When a Li substitutional on Mg in MgZnSeS (No. 160) is calculated with r²SCAN with HSE06 band edges (remark: further charges may be stable), the number of unpaired electrons in the 0 charge state is 1 and the number of unpaired electrons in the -1 charge state is 0.00.

We ran r²SCAN with HSE06 band edges on an In substitutional on Cd in Na₃Cd₂AsO₆ (No. 12) (remark: further charges may be stable) and found that its number of unpaired electrons in the +1 charge state is 0.00 and its number of unpaired electrons in the 0 charge state is 1.

We ran r²SCAN with HSE06 band edges on a F substitutional on O in YAP (YAlO₃) (Wyckoff 8d, x = 0.21, y = 0.54, z = 0.71) and found that its number of unpaired electrons in the +1 charge state is 0.00, its number of unpaired electrons in the 0 charge state is 1 and its number of unpaired electrons in the -1 charge state is 0.00.

We ran r²SCAN with HSE06 band edges on a Fe substitutional on Mg in 1:2 ordered perovskite Ba₃MgTa₂O₉ (remark: further charges may be stable) and found that its number of unpaired electrons in the +3 charge state is 3, its number of unpaired electrons in the +1 charge state is 5, its number of unpaired electrons in the 0 charge state is 4 and its number of unpaired electrons in the -1 charge state is 3.